[r²SCAN] Ti5Ru6As(001) slab (#71), t_film = 12.9 Å: D(E) averaged from about 0.2 eV below to about 0.2 eV above EF = 0.591 states/eV per atom
[N12] Ir3Rh (#221): D(E) averaged from about 0.2 eV below to about 0.2 eV above EF = 1.104 states/eV per atom, unscreened plasma energy averaged over polarisation directions = 9.774 eV, mean ρ0 × λ over crystal directions = 3.777 10⁻¹⁶ Ω m²
[r2SCAN+D3(BJ)] Ta2CSeTe (#156): D(E) averaged from about 0.2 eV below to about 0.2 eV above EF = 0.185 states/eV per atom, Voigt–Reuss–Hill shear modulus = 51.95 GPa, isotropic Young's modulus in the Voigt–Reuss–Hill (VRH) scheme = 124.9 GPa, elastic stiffness coefficient c11 = 245.6 GPa, elastic stiffness coefficient c12 = 46.34 GPa, elastic stiffness coefficient c13 = 18.62 GPa
[PBEsol] ordered AuMg0.5Zn0.5 (#123), lattice parameters set to Au2AgZn values: D(E) averaged from about 0.2 eV below to about 0.2 eV above EF = 0.250 states/eV per atom
[PBEsol] SrW2O6 (P-31m), on the lattice of CaW2O6: D(E) averaged from about 0.2 eV below to about 0.2 eV above EF = 0.814 states/eV per atom
[r2SCAN-L] CaAlNbIr2 (#119): D(E) averaged from about 0.2 eV below to about 0.2 eV above EF = 0.802 states/eV per atom
[r²SCAN] Y3GeTe2(010) slab (#12), t_film = 12.7 Å: D(E) averaged from about 0.2 eV below to about 0.2 eV above EF = 0.507 states/eV per atom
[PBEsol] Cr3Si (Pm-3n), -1.2% biaxial strain in the (110) plane: D(E) averaged from about 0.2 eV below to about 0.2 eV above EF = 0.651 states/eV per atom, strain energy = 5.484 meV/atom, average of the two in-plane principal stresses (tension taken as positive) = -6.764 GPa
[LDA] PuCu2Si2 (I4/mmm), (100) surface, 3.9 Å film (remark: not the ground state): D(E) averaged from about 0.2 eV below to about 0.2 eV above EF = 2.213 states/eV per atom, spin polarization around the Fermi energy = 80.06 %, max. atomic spin moment ms = 4.972 μB
[WC] Ba2V2O5 (#123): D(E) averaged from about 0.2 eV below to about 0.2 eV above EF = 0.443 states/eV per atom
[PBEsol] Ca2O2Cl3 (C2/m), -3% uniaxial strain along [100], other dimensions held: D(E) averaged from about 0.2 eV below to about 0.2 eV above EF = 0.613 states/eV per atom, strain energy = 2.203 meV/atom, uniaxial stress (tension positive) = -1.104 GPa
[HSEsol] La2Ni (#140): D(E) averaged from about 0.2 eV below to about 0.2 eV above EF = 0.882 states/eV per atom